Simulation summary

Cl₅KPb₂ [No. 14] by rVV10 (remark: without LO-TO splitting) => highest zone-center phonon frequency 212 cm-1
Hf4NbCN4 [R3m] by DFT-r2SCAN => density of states within about 0.4 eV of the Fermi level 0.315 states/eV per atom
CNb₂S₄Sr₃ [No. 10] by DFT-r2SCAN => formation energy -1.79 eV/atom
As₄Ga₂MgSn [No. 121], free holes by HSE06+SOC => Seebeck coefficient at 900 K (doping 1e+18 per cm³) 639 μV/K, Seebeck coefficient at 900 K (doping 1e+19 per cm³) 444 μV/K, Seebeck coefficient at 900 K (doping 1e+20 per cm³) 256 μV/K, Seebeck coefficient at 900 K (doping 1e+21 per cm³) 114 μV/K
Cs₂O₃Zr [No. 63] by DFT-r2SCAN => r2SCAN gap without the coupling 4.44 eV
BiGa₂La₅ [No. 140] by DFT-r2SCAN (remark: metallic, and in good metals electrons carry most of the heat) => bulk over shear modulus 1.88, longitudinal sound speed 3.23 km/s, transverse sound speed 1.80 km/s, mean sound speed 2.01 km/s, Debye temperature 189 K, minimum lattice thermal conductivity 0.38 W/(m K)
iridium (001) deposited on rutile-structured germanium dioxide (100) by r²SCAN+rVV10 with HSE06 band edges => electron barrier 0.67 eV
TiTaW4 [Cmmm] by DFT-r2SCAN => mean Bader basin volume (Ti) 9.7 Å³, mean Bader basin volume (Ta) 15.3 Å³, mean Bader basin volume (W) 18.0 Å³
NbO₄V [No. 15] by DFT-HSE06 => lattice constant a 6.560 Å, lattice constant b 10.29 Å, lattice constant c 4.860 Å
HgMgO₂ [No. 166], point defect V_Hg, atomic chemical potentials pinned by the products of host decomposition by r²SCAN with HSE06 band edges => formation energy with Fermi level at valence band top (charge +2) 0.31 eV, formation energy with Fermi level at valence band top (charge +1) 0.65 eV, formation energy with Fermi level at valence band top (charge 0) 2.46 eV, formation energy with Fermi level at valence band top (charge -1) 4.88 eV, formation energy with Fermi level at valence band top (charge -2) 7.43 eV
Heusler Co₂FeSi by DFT-r2SCAN => width of the clear window above the lowest plasmon 0.08 eV, width of the hyperbolic range of photon energy 0.00 eV, chroma C* 9, lightness L* 82, redness a* -9, yellowness b* 0.0
Ag₂BaPd [No. 166] by DFT-r2SCAN (remark: without LO-TO splitting) => highest zone-center phonon frequency 168 cm-1
NaMg₂(SO₃)₂(OH)·H₂O [No. 2] by r²SCAN+rVV10 => rms displacement along one axis at 298 K (Na) 0.155 Å, rms displacement along one axis at 298 K (Mg) 0.092 Å, rms displacement along one axis at 298 K (H) 0.158 Å, rms displacement along one axis at 298 K (S) 0.092 Å, rms displacement along one axis at 298 K (O) 0.114 Å
C4HBr2NO2 [P21/c] by r²SCAN+rVV10 => bulk over shear modulus 2.38, longitudinal sound speed 2.99 km/s, transverse sound speed 1.55 km/s, mean sound speed 1.74 km/s, Debye temperature 210 K, minimum lattice thermal conductivity 0.56 W/(m K)
Ca₂LiSe₄Y [No. 10] by DFT-r2SCAN => distance to the next valence band 0.00 eV
Fe₂WZn [No. 225] by DFT-HSE06 => theoretical band gap 0.00 eV
VAs [I41md] by SevenNet-0 (machine-learned potential) => formation energy -0.37 eV/atom
AuCaSi₂ [No. 194] by SOGGA (remark: without LO-TO splitting) => highest zone-center phonon frequency 285 cm-1
B₂Ba₂N₄Sr [No. 227] by DFT-r2SCAN => net magnetic moment 0.00 μB/atom
palladium (111) deposited on molybdenum diboride (10−14) by r²SCAN+rVV10 (remark: this method failed its lab check) => work of separation 3.82 J/m², work of adhesion (at most twice the metal's surface energy) 3.78 J/m², contact angle 0 degrees
Hf–Si–N–O glass (18.2 at.% Hf, 18.2 at.% Si, 18.2 at.% N and 45.5 at.% O), point defect V_N, averaged over sites by DFT-HSE06 (remark: this method missed its lab check in oxides; a learned potential made the glass; only 2 of 6 sites gave a value) => vertical level above valence band (charge +1 to 0) 4.45 eV, vertical level below conduction band (charge +1 to 0) 0.01 eV
C₃₄H₃₂CoN₆O₆ [No. 2] by r²SCAN+rVV10 shifted to the HSE06 gap => refractive index at 589 nm (at 36° from b) 1.71, refractive index at 589 nm (at 25° from a) 1.85, refractive index at 589 nm (at 38° from c) 2.23
Cl₂FTb [No. 15], at 600 kelvin by DFT-r2SCAN => lattice thermal conductivity (a) 1.3 W/(m K), lattice thermal conductivity (b) 1.0 W/(m K), lattice thermal conductivity (c) 1.5 W/(m K)
CoF₆Y [No. 5] by r²SCAN+U => bulk over shear modulus 2.55, longitudinal sound speed 4.21 km/s, transverse sound speed 2.14 km/s, mean sound speed 2.39 km/s, Debye temperature 297 K, minimum lattice thermal conductivity 0.82 W/(m K)